crystal, symmetry, system, theory, result
LaMgIn5, P4/mmm, -, DFT-r2SCAN, plasma energy 5.20 eV; r.m.s. Fermi speed 9.18 ×10⁵ m/s; ρ_0λ product 18.1 ×10⁻¹⁶ Ω m²; minimum plasma frequency 5.15 eV; maximum Drude plasma frequency 5.30 eV; ρλ along the most favorable axis 16.1 ×10⁻¹⁶ Ω m²
ZnPd2Al4, Cmmm, -, WC, mean density of states in a window of roughly ±0.2 eV centred on E_F 0.216 states/eV per atom
Li2PbGeSe4, "I-42m, #121", -, r2SCAN shifted to the HSE06 gap, ordinary refractive index at 589 nm 3.17; refractive index at 589 nm for light polarized along c 3.13
In2AlP2As, P3m1, "+1.6% biaxial strain in the (0001) plane, other dimensions held", PET-OMAD-S (machine-learned potential), ΔE vs. the undeformed cell 5.918 meV per atom; mean in-plane stress σ_∥ (positive = tensile) 2.338 GPa
rock-salt magnesia, -, Ag_i defect, r2SCAN with HSE06 band edges, number of singly occupied orbitals in the +3 charge state 0.00; number of singly occupied orbitals in the +2 charge state 1; number of singly occupied orbitals in the +1 charge state 0.00; number of singly occupied orbitals in the 0 charge state 1; number of singly occupied orbitals in the -1 charge state 0.00
LaGaO3(001) (Pnma) grown on La2Si2O7(011) (P2_1/c), -, -, r2SCAN+rVV10, work of separation 1.22 J/m2; shortest distance across the interface 2.31 angstrom; interfacial dipole 2.33 eV
V3Cr3Ge2, "Ia-3d, #230", -, DFT-r2SCAN, modulus of rigidity 123 GPa; elastic modulus (E) 283 GPa
Ag2HgCl4, "I-4, #82", -, r2SCAN+rVV10, average partial charge on silver by Bader partitioning 0.61 e; average partial charge on mercury by Bader partitioning 0.90 e; average partial charge on chlorine by Bader partitioning -0.53 e